When NaBeAs in P-6m2 is calculated with PET-OMAD-S (machine-learned potential) (remark: without LO-TO splitting), the highest Γ-point phonon frequency is 575 cm⁻¹.
When rhombohedral Rb$_{2}$AuCl in R$\bar{3}$m is calculated with SevenNet-l3i5 (machine-learned potential) (remark: without LO-TO splitting), the highest Γ-point phonon frequency is 109 cm⁻¹.